Computed values

[v2-sregTM] Nb6InGa [No. 200], [111] axis strained by +2.4%, remaining dimensions unchanged (remark: doubtful: the cells may differ in a second way, such as a distortion that only some of them made, so their differences needn't come from the stated change): density of states within about 0.2 eV of the Fermi level = 1.374 states/eV per atom